{"compound": "orthorhombic Ca3GaAs3", "space_group": "Pnma, #62", "method": "r2SCAN shifted to the HSE06 gap", "calculated E_onset − E_g [eV]": 0.28, "optical absorption edge at 10 μm⁻¹ (direct transitions only) [eV]": 2.46, "α at 589 nm (direct transitions only) [per μm]": 5.0, "ideal PCE at 0.5 μm absorber thickness (direct transitions only) [%]": 24.1}
{"compound": "monoclinic AgSbSe2", "space_group": "C2/c, #15", "method": "r2SCAN+rVV10 shifted to the HSE06 gap", "calculated E_onset − E_g [eV]": 0.44, "optical absorption edge at 10 μm⁻¹ (direct transitions only) [eV]": 1.77, "α at 589 nm (direct transitions only) [per μm]": 29, "ideal PCE at 0.5 μm absorber thickness (direct transitions only) [%]": 20.2}
{"compound": "orthorhombic Pb2FePaO8", "space_group": "Cmmm, #65", "method": "r2SCAN shifted to the HSE06 gap", "calculated E_onset − E_g [eV]": 0.52, "optical absorption edge at 10 μm⁻¹ (direct transitions only) [eV]": 3.10, "α at 589 nm (direct transitions only) [per μm]": 0.00, "ideal PCE at 0.5 μm absorber thickness (direct transitions only) [%]": 7.5}
{"compound": "Ba6N3Br2Cl", "space_group": "P-3m1", "method": "r2SCAN+rVV10 shifted to the HSE06 gap", "calculated E_onset − E_g [eV]": 0.48, "optical absorption edge at 10 μm⁻¹ (direct transitions only) [eV]": 2.97, "α at 589 nm (direct transitions only) [per μm]": 0.19, "ideal PCE at 0.5 μm absorber thickness (direct transitions only) [%]": 13.3}
{"compound": "Rb3Pb2SnCl9", "space_group": "P-3m1", "method": "r2SCAN shifted to the HSE06 gap + spin-orbit coupling", "calculated E_onset − E_g [eV]": 0.18, "optical absorption edge at 10 μm⁻¹ (direct transitions only) [eV]": 2.62, "α at 589 nm (direct transitions only) [per μm]": 3.0, "ideal PCE at 0.5 μm absorber thickness (direct transitions only) [%]": 27.8}
{"compound": "orthorhombic ReP3", "space_group": "Pnma, #62", "method": "r2SCAN shifted to the HSE06 gap", "calculated E_onset − E_g [eV]": 0.03, "optical absorption edge at 10 μm⁻¹ (direct transitions only) [eV]": 1.08, "α at 589 nm (direct transitions only) [per μm]": 24, "ideal PCE at 0.5 μm absorber thickness (direct transitions only) [%]": 16.5}
{"compound": "trigonal MgPtPuO6", "space_group": "P-31c, #163", "method": "r2SCAN shifted to the HSE06 gap", "calculated E_onset − E_g [eV]": 0.03, "optical absorption edge at 10 μm⁻¹ (direct transitions only) [eV]": 2.36, "α at 589 nm (direct transitions only) [per μm]": 0.00, "ideal PCE at 0.5 μm absorber thickness (direct transitions only) [%]": 12.7}
{"compound": "monoclinic MgPtCl6", "space_group": "C2/m, #12", "method": "r2SCAN+rVV10 shifted to the HSE06 gap", "calculated E_onset − E_g [eV]": 0.56, "optical absorption edge at 10 μm⁻¹ (direct transitions only) [eV]": 3.29, "α at 589 nm (direct transitions only) [per μm]": 0.00, "ideal PCE at 0.5 μm absorber thickness (direct transitions only) [%]": 4.1}
{"compound": "monoclinic BaAg2GeSe2S2", "space_group": "C2, #5", "method": "r2SCAN+rVV10 shifted to the HSE06 gap", "calculated E_onset − E_g [eV]": 1.25, "optical absorption edge at 10 μm⁻¹ (direct transitions only) [eV]": 3.20, "α at 589 nm (direct transitions only) [per μm]": 0.32, "ideal PCE at 0.5 μm absorber thickness (direct transitions only) [%]": 9.9}
{"compound": "Nb2AsS10", "space_group": "P21212", "method": "r2SCAN+rVV10 shifted to the HSE06 gap", "calculated E_onset − E_g [eV]": 0.28, "optical absorption edge at 10 μm⁻¹ (direct transitions only) [eV]": 3.27, "α at 589 nm (direct transitions only) [per μm]": 1.2, "ideal PCE at 0.5 μm absorber thickness (direct transitions only) [%]": 17.6}
{"compound": "Ag5(AsO4)F2", "space_group": "Amm2", "method": "r2SCAN shifted to the HSE06 gap", "calculated E_onset − E_g [eV]": 1.01, "optical absorption edge at 10 μm⁻¹ (direct transitions only) [eV]": 3.19, "α at 589 nm (direct transitions only) [per μm]": 0.88, "ideal PCE at 0.5 μm absorber thickness (direct transitions only) [%]": 11.6}
{"compound": "monoclinic Na4NiRuO6", "space_group": "C2, #5", "method": "r2SCAN+U shifted to the HSE06 gap", "calculated E_onset − E_g [eV]": 0.01, "optical absorption edge at 10 μm⁻¹ (direct transitions only) [eV]": 2.07, "α at 589 nm (direct transitions only) [per μm]": 16, "ideal PCE at 0.5 μm absorber thickness (direct transitions only) [%]": 21.0}
{"compound": "C21H14NOP", "space_group": "P21", "method": "r2SCAN+rVV10 shifted to the HSE06 gap", "calculated E_onset − E_g [eV]": 0.02, "optical absorption edge at 10 μm⁻¹ (direct transitions only) [eV]": 3.12, "α at 589 nm (direct transitions only) [per μm]": 0.00, "ideal PCE at 0.5 μm absorber thickness (direct transitions only) [%]": 2.4}
{"compound": "orthorhombic Ag2CuIBr2", "space_group": "Cmc21, #36", "method": "r2SCAN+rVV10 shifted to the HSE06 gap", "calculated E_onset − E_g [eV]": 0.02, "optical absorption edge at 10 μm⁻¹ (direct transitions only) [eV]": 4.15, "α at 589 nm (direct transitions only) [per μm]": 0.00, "ideal PCE at 0.5 μm absorber thickness (direct transitions only) [%]": 17.2}
{"compound": "monoclinic InCr5Se8", "space_group": "C2/m, #12", "method": "r2SCAN shifted to the HSE06 gap", "calculated E_onset − E_g [eV]": 0.30, "optical absorption edge at 10 μm⁻¹ (direct transitions only) [eV]": 1.34, "α at 589 nm (direct transitions only) [per μm]": 31, "ideal PCE at 0.5 μm absorber thickness (direct transitions only) [%]": 22.6}
{"compound": "trigonal Li2PdBr6", "space_group": "P-31m, #162", "method": "r2SCAN+rVV10 shifted to the HSE06 gap", "calculated E_onset − E_g [eV]": 0.18, "optical absorption edge at 10 μm⁻¹ (direct transitions only) [eV]": 2.24, "α at 589 nm (direct transitions only) [per μm]": 0.00, "ideal PCE at 0.5 μm absorber thickness (direct transitions only) [%]": 17.2}
{"compound": "Ca2RhF8", "space_group": "C2/m", "method": "r2SCAN shifted to the HSE06 gap", "calculated E_onset − E_g [eV]": 0.05, "optical absorption edge at 10 μm⁻¹ (direct transitions only) [eV]": 2.37, "α at 589 nm (direct transitions only) [per μm]": 0.00, "ideal PCE at 0.5 μm absorber thickness (direct transitions only) [%]": 6.7}
{"compound": "monoclinic BaFeNpO5", "space_group": "C2/c, #15", "method": "r2SCAN+U shifted to the HSE06 gap", "calculated E_onset − E_g [eV]": 0.70, "optical absorption edge at 10 μm⁻¹ (direct transitions only) [eV]": 3.36, "α at 589 nm (direct transitions only) [per μm]": 0.00, "ideal PCE at 0.5 μm absorber thickness (direct transitions only) [%]": 11.6}
{"compound": "monoclinic Sr2Cu2S3", "space_group": "C2/m, #12", "method": "r2SCAN shifted to the HSE06 gap", "calculated E_onset − E_g [eV]": 0.16, "optical absorption edge at 10 μm⁻¹ (direct transitions only) [eV]": 3.07, "α at 589 nm (direct transitions only) [per μm]": 0.00, "ideal PCE at 0.5 μm absorber thickness (direct transitions only) [%]": 11.6}
{"compound": "Cs4Pb3Cl10", "space_group": "I4/mmm", "method": "r2SCAN shifted to the HSE06 gap + spin-orbit coupling", "calculated E_onset − E_g [eV]": 0.00, "optical absorption edge at 10 μm⁻¹ (direct transitions only) [eV]": 3.34, "α at 589 nm (direct transitions only) [per μm]": 2.7, "ideal PCE at 0.5 μm absorber thickness (direct transitions only) [%]": 23.3}
{"compound": "orthorhombic TlPSeS2", "space_group": "Immm, #71", "method": "r2SCAN+rVV10 shifted to the HSE06 gap", "calculated E_onset − E_g [eV]": 0.22, "optical absorption edge at 10 μm⁻¹ (direct transitions only) [eV]": 2.90, "α at 589 nm (direct transitions only) [per μm]": 0.00, "ideal PCE at 0.5 μm absorber thickness (direct transitions only) [%]": 14.9}
{"compound": "monoclinic Na2PbRhF8", "space_group": "P2/m, #10", "method": "r2SCAN shifted to the HSE06 gap", "calculated E_onset − E_g [eV]": 0.07, "optical absorption edge at 10 μm⁻¹ (direct transitions only) [eV]": 4.44, "α at 589 nm (direct transitions only) [per μm]": 1.5, "ideal PCE at 0.5 μm absorber thickness (direct transitions only) [%]": 16.7}
{"compound": "monoclinic Co2SbBr8", "space_group": "C2/m, #12", "method": "r2SCAN+U+rVV10 shifted to the HSE06 gap", "calculated E_onset − E_g [eV]": 0.13, "optical absorption edge at 10 μm⁻¹ (direct transitions only) [eV]": 0.65, "α at 589 nm (direct transitions only) [per μm]": 4.8, "ideal PCE at 0.5 μm absorber thickness (direct transitions only) [%]": 13.7}
{"compound": "K2MnCl5", "space_group": "I4mm", "method": "r2SCAN+U+rVV10 shifted to the HSE06 gap", "calculated E_onset − E_g [eV]": 0.31, "optical absorption edge at 10 μm⁻¹ (direct transitions only) [eV]": 2.18, "α at 589 nm (direct transitions only) [per μm]": 0.00, "ideal PCE at 0.5 μm absorber thickness (direct transitions only) [%]": 16.3}
{"compound": "monoclinic Tl4VCl7", "space_group": "C2/m, #12", "method": "r2SCAN+U+rVV10 shifted to the HSE06 gap", "calculated E_onset − E_g [eV]": 0.23, "optical absorption edge at 10 μm⁻¹ (direct transitions only) [eV]": 4.60, "α at 589 nm (direct transitions only) [per μm]": 0.40, "ideal PCE at 0.5 μm absorber thickness (direct transitions only) [%]": 12.7}
{"compound": "triclinic Sr5Mo2P7", "space_group": "P-1, #2", "method": "r2SCAN+rVV10 shifted to the HSE06 gap", "calculated E_onset − E_g [eV]": 0.08, "optical absorption edge at 10 μm⁻¹ (direct transitions only) [eV]": 1.44, "α at 589 nm (direct transitions only) [per μm]": 36, "ideal PCE at 0.5 μm absorber thickness (direct transitions only) [%]": 28.9}
{"compound": "RbAuC2", "space_group": "P4/mmm", "method": "r2SCAN shifted to the HSE06 gap", "calculated E_onset − E_g [eV]": 0.12, "optical absorption edge at 10 μm⁻¹ (direct transitions only) [eV]": 3.20, "α at 589 nm (direct transitions only) [per μm]": 0.00, "ideal PCE at 0.5 μm absorber thickness (direct transitions only) [%]": 3.4}
{"compound": "monoclinic Sn2PoSe6", "space_group": "C2/m, #12", "method": "r2SCAN+rVV10 shifted to the HSE06 gap", "calculated E_onset − E_g [eV]": 0.70, "optical absorption edge at 10 μm⁻¹ (direct transitions only) [eV]": 2.10, "α at 589 nm (direct transitions only) [per μm]": 10, "ideal PCE at 0.5 μm absorber thickness (direct transitions only) [%]": 14.9}
{"compound": "tetragonal Sr2CrZrO6", "space_group": "I4/m, #87", "method": "r2SCAN+U shifted to the HSE06 gap", "calculated E_onset − E_g [eV]": 0.81, "optical absorption edge at 10 μm⁻¹ (direct transitions only) [eV]": 3.41, "α at 589 nm (direct transitions only) [per μm]": 0.012, "ideal PCE at 0.5 μm absorber thickness (direct transitions only) [%]": 5.8}
{"compound": "rhombohedral Li4Sc3PuS8", "space_group": "R-3m, #166", "method": "r2SCAN shifted to the HSE06 gap", "calculated E_onset − E_g [eV]": 0.17, "α at 589 nm (direct transitions only) [per μm]": 6.0, "ideal PCE at 0.5 μm absorber thickness (direct transitions only) [%]": 25.0}
{"compound": "trigonal MnPuI6", "space_group": "P-31m, #162", "method": "r2SCAN+U+rVV10 shifted to the HSE06 gap", "calculated E_onset − E_g [eV]": 0.15, "optical absorption edge at 10 μm⁻¹ (direct transitions only) [eV]": 1.43, "α at 589 nm (direct transitions only) [per μm]": 8.4, "ideal PCE at 0.5 μm absorber thickness (direct transitions only) [%]": 28.4}
{"compound": "orthorhombic SrCuTiSe3", "space_group": "Cmcm, #63", "method": "r2SCAN shifted to the HSE06 gap", "calculated E_onset − E_g [eV]": 0.32, "optical absorption edge at 10 μm⁻¹ (direct transitions only) [eV]": 1.76, "α at 589 nm (direct transitions only) [per μm]": 13, "ideal PCE at 0.5 μm absorber thickness (direct transitions only) [%]": 22.8}